Simulation summary

Li7MoO6 (P1, #1)
functional: DFT-HSE06
largest unsigned sphere-projected magnetic moment among molybdenum sites: 0.51 μB

PbSbO2I, (110) film, around 11 Å in thickness, indices relative to the ordered structure's axes, outermost I exchanged for Cl
functional: rMS-RPBEl
valence band maximum below the vacuum level: 5.63 eV

ordered TiGe0.5Si0.5 (P2_1/m, #11)
functional: DFT-r2SCAN
superconducting transition temperature for μ* = 0.10: 0.00 K
superconducting transition temperature for μ* = 0.16: 0.00 K

Sc2TiZn (P4/mmm, #123)
functional: DFT-r2SCAN
incompressibility: 75 GPa

Hf3AgN (Cmcm, #63)
functional: DFT-r2SCAN
zz component of the Ag electric-field-gradient tensor in its principal axis system: 12.1 ×10²¹ V/m²
asymmetry parameter of the electric field gradient at Ag: 0.47
zz component of the N electric-field-gradient tensor in its principal axis system: -0.33 ×10²¹ V/m²
asymmetry parameter of the electric field gradient at N: 0.98
unsigned quadrupole coupling constant (QCC) of N: 0.161 MHz
highest ν_NQR(N): 0.160 MHz

Pd3PtIn2 (Cmmm, #65)
functional: DFT-r2SCAN
number of 5p electrons per indium atom in filled states: 2.0
DOS-weighted average of E − E_F over occupied In 5p states: -4.07 eV

Hf2GeN (P6_3/mmc, #194)
functional: DFT-r2SCAN
modulus of elasticity in shear: 88.9 GPa
Young's modulus of elasticity: 229 GPa
lateral contraction ratio ν: 0.29
crystal density: 12.1 g/cc
K: 180 GPa
Ranganathan–Ostoja-Starzewski anisotropy index: 0.57

Mg3In2S6 (P3m1, #156)
functional: DFT-HSE06
theoretical electronic band gap: 2.15 eV

NbO2 (Fmm2, #42)
functional: DFT-r2SCAN
N(E) within ~0.2 eV of E_F: 0.467 states/eV per atom
⟨v_F⟩: 2.866 10⁵ m/s

Ti2ZnIn (P4/mmm, #123)
functional: DFT-PBEsol
elastic stiffness c13: 100.4 GPa
elastic stiffness c33: 153.3 GPa
elastic stiffness c44: 102.3 GPa
Hill-averaged Poisson ratio: 0.299
longitudinal wave velocity of the polycrystalline aggregate: 5.198 km/s
aggregate shear-wave velocity V_S: 2.783 km/s

ZnCdSn2P2As2 (C2, #5), +1% uniaxial deformation along [001]
functional: DFT-r2SCAN
longest Sn bond length in the first coordination shell: 2.615 Å
average lateral strain: -0.342 %

layered perovskite Sr2RuO4 (I4/mmm), at 5 GPa
functional: MS1
N(E) within ~0.2 eV of E_F: 0.475 states/eV per atom

BaCuFeF7 (Cc)
functional: r²SCAN+U
theoretical minimum direct band gap: 2.79 eV

NiV2O6 (C2/c)
functional: r²SCAN+U
zz component of the Ni electric-field-gradient tensor in its principal axis system: 2.34 ×10²¹ V/m²
asymmetry parameter of the electric field gradient at Ni: 0.04
unsigned quadrupole coupling constant (QCC) of Ni: 9.15 MHz
highest ν_NQR(Ni): 4.57 MHz
zz component of the V electric-field-gradient tensor in its principal axis system: -4.28 ×10²¹ V/m²
asymmetry parameter of the electric field gradient at V: 0.25

Cu2ZnSnS4 (I-4)
functional: DFT-r2SCAN
d_NN(Cu–S): 2.30 Å
d_NN(Zn–S): 2.34 Å
d_NN(Sn–S): 2.44 Å

Te(10-10) on a Ba3Nb2O8(01-15) substrate
functional: r²SCAN+rVV10
work of separation (WoS): 0.34 J/m^2
shortest interfacial contact distance: 2.81 Å
interface dipole potential: -0.01 eV

Y4Ti3O12 (P-1, #2)
functional: DFT-r2SCAN
incompressibility: 140 GPa

CaIn2P2 (P6_3/mmc, #194), temp. 600 K
functional: DFT-r2SCAN
wavenumber below which vibrational modes carry 50% of the heat current: 44 cm^-1
wavenumber below which vibrational modes carry 90% of the heat current: 117 cm^-1

MoPtNi2 (I4/mmm)
functional: DFT-PBEsol
min. optical phonon freq. at Γ (imag. as negative): 154.2 cm^-1
ab-plane electron-phonon resistivity at 300 K: 12.29 μΩ-cm
ρ_c (phonon-limited, 300 K): 48.61 μΩ-cm
total EPC strength λ: 0.350
electronic mean free path at T = 300 K: 5.545 nm

MgCdGe2As4 (I-4, #82)
functional: r²SCAN + spin-orbit coupling
remark: The undoped crystal's own electrons and holes change the coefficient by 10 μV/K or more up to 10¹⁸ per cm³ at 900 K, and the second set's often at heavier doping and lower temperature too. Those values hang on the gap, and on giving electrons and holes the same relaxation time. r2SCAN usually makes a gap too narrow. HSE06 gives these bands a gap of 1.10 eV
intrinsic Seebeck coefficient along the a axis at 600 K: -450 uV/K
intrinsic Seebeck coefficient along the a axis at 900 K: -300 uV/K
intrinsic Seebeck coefficient along the c axis at 600 K: -398 uV/K
intrinsic Seebeck coefficient along the c axis at 900 K: -263 uV/K

YMgNi17 (R3m, #160)
functional: DFT-r2SCAN
m(Y): -0.10 μB

Sc2TiNi3 (Immm, #71)
functional: DFT-r2SCAN
average Bader charge of Sc: 1.49 e
average Bader charge of Ti: 1.30 e
average Bader charge of Ni: -1.43 e

Sr2AgBi2 (C2/m, #12)
functional: r²SCAN+rVV10
average Bader volume per Sr atom: 21.7 Å³
average Bader volume per Ag atom: 26.8 Å³
average Bader volume per Bi atom: 44.9 Å³

YScSbTe (R3m, #160)
functional: r²SCAN+rVV10
zz component of the Sb electric-field-gradient tensor in its principal axis system: 2.25 ×10²¹ V/m²
asymmetry parameter of the electric field gradient at Sb: 0.00
unsigned quadrupole coupling constant (QCC) of Sb: 29.5 MHz
highest ν_NQR(Sb): 8.85 MHz
zz component of the Te electric-field-gradient tensor in its principal axis system: 0.98 ×10²¹ V/m²
asymmetry parameter of the electric field gradient at Te: 0.00